potassium cadmium gallium telluride (KCdGaTe3) (P1); LDA; calculated smallest direct gap 0.298 eV